Calculated properties

| Crystal | Space group | Theory | Average imaginary part of the interband relative permittivity (800–2500 nm) |
|---|---|---|---|
| LaPd₂Sr | P2₁/m | r²SCAN | 19 |
| BaTiPt | P4/nmm | r²SCAN | 18 |
| Rh2NbSi | P4/mmm | r²SCAN | 24 |
| Ba2Au7Ga2 | C2/m | r²SCAN | 31 |
| Ir₄Zn₃Zr₂ | C2/m | r²SCAN | 45 |
| Zr2VMn3 | P63/mmc | r²SCAN | 38 |
| Ni₂PtZn₃Zr₃ | P6̄2m | r²SCAN | 34 |
| RuBi4 | P4/nbm | r²SCAN+rVV10 | 41 |
| As₂CaRh₂ | I4/mmm | r²SCAN | 31 |
| Ca₂Ir₃Nb | P6₃/mmc | r²SCAN | 33 |
| GaGe₃Sr₄ | Pmm2 | r²SCAN | 7.9 |
| BaInIrZn₂ | P4/mmm | r²SCAN | 3.9 |
| Au₄Ba | C2/m | r²SCAN | 28 |
| Sr5Si6 | Cmmm | r²SCAN | 15 |
| GaIrSc | Pnma | r²SCAN | 40 |
| MgSb3 | Pmm2 | r²SCAN+rVV10 | 37 |
| B₁₀Ca₂Ni | Pbam | r²SCAN | 5.4 |
| AuSe₃Te₄Y₈ | R3̄m | r²SCAN+rVV10 | 22 |
| GaGe₄La₂Pt₃ | P4̄m2 | r²SCAN | 27 |
| Rh3ZnIn3 | R-3m | r²SCAN | 41 |
| B₃NiTa | Cmcm | r²SCAN | 40 |
| AlNi₃Pt₄ | I4/mmm | r²SCAN | 51 |
| Ag₂Au₆Sb | Cmmm | r²SCAN | 58 |
| BiLaSb | Cmce | r²SCAN+rVV10 | 18 |